Calculated properties

With DFT-r2SCAN, we obtain for Li₂P₂Rh in Cmce a formation energy per atom of -0.83 eV atom⁻¹.
Calculations on AsCl₂GaH₂ in Pmmn with DFT-HSE06 yield a theoretical direct band gap of 3.74 eV.
With PET-OMAD-S (machine-learned potential), we obtain for AlAs₂B in P-4m2 a volume of 18.0 Å³ per atom.
With DFT-r2SCAN, we obtain for FeIrO₆Sb in P-42₁m a largest altermagnetic splitting between spin-up and spin-down bands of 0.40 eV, an avg. altermagnetic splitting ΔE_avg of 0.075 eV and a stabilization energy of the best altermagnetic state over the best non-altermagnetic state of 7.1 meV per magnetic atom.
Calculations on Cl₅H₄Li in I-4 with DFT-r2SCAN yield a formation energy per atom of -0.84 eV atom⁻¹.
With DFT-PBEsol, we obtain for ThIn in I41/amd a formation energy per atom of -0.24 eV atom⁻¹.
With DFT-r2SCAN, we obtain for Bi₂O₆PbTe in Cmc2₁ a volumetric mass density of 8.76 g/cm3 and an E_coh per atom of 3.91 eV atom⁻¹.
With DFT-PBEsol, we obtain for Al₃Pb in Pm-3m (remark: doubtful: the cell and its end members may not have kept one structure) an alloy formation energy referenced to the Fm-3m phases of lead and aluminum of 285.1 meV/atom.
Calculations on CsO₃Ru in Pmmn with DFT-r2SCAN yield a largest atomic magnetic moment of 1.04 Bohr magnetons, a net magnetization of 0.00 T and an energy of the lowest non-ferromagnetic order relative to the ferromagnetic state of -145 meV per magnetic atom.
Calculations on thallium monosulfide (TlS) in I4/mcm with DFT-PBE yield a m*e along the lightest axis of 0.27 mₑ, a maximum directional electron effective mass of 0.40 mₑ, an electron DOS mass of 0.86 mₑ, a splitting between the lowest and next conduction bands at the conduction band minimum of 1.31 eV, a smallest splitting between the lowest and next conduction bands near the conduction band minimum of 1.06 eV and a mh* along the lightest direction of 0.55 mₑ. Measurements on TlS (I4/mcm) find an electron mass of 0.07 m_e (tetragonal) and a hole mass of 0.11 m_e (tetragonal, density-of-states).
With r²SCAN, from the optical spectrum, we obtain for In₂Mg in I4/mmm a ħω_p (Drude) of 9.28 eV.
With r²SCAN+rVV10, we obtain for BaCl₆Hf in R-3 a volumetric mass density of 3.74 g/cm3 and an E_coh per atom of 4.57 eV atom⁻¹.
With DFT-r2SCAN, we obtain for Ag₆As₂O₉ in I4/mmm a magnetization M of 0.12 μB/atom.
With DFT-r2SCAN, we obtain for IrTa₂W in P4/mmm a wavenumber of the lowest-lying optical phonon at the Brillouin zone centre (negative if imaginary) of 109.8 cm^-1.
With r²SCAN+rVV10, we obtain for Mg2TiO3(TeO3) in R-3 a formation energy per atom of -2.60 eV atom⁻¹.
Calculations on AlB2-type ScB2 in P6/mmm with DFT-PBEsol yield a basal-plane ρλ of 9.102 10⁻¹⁶ Ω m² and a ρ × λ parallel to the c axis of 11.04 10⁻¹⁶ Ω m².